First-principles data

Calculations on NiSn(BO3)2 (R-3) (at 300 K) with r2SCAN+U yield a frequency at which the normalised accumulated lattice thermal conductivity reaches 50% of 94 1/cm and a frequency at which the normalised accumulated lattice thermal conductivity reaches 90% of 201 1/cm.

With r2SCAN+rVV10, we obtain for Ga3AsS3 (Cmc21, orthorhombic) a bulk modulus of 50 GPa.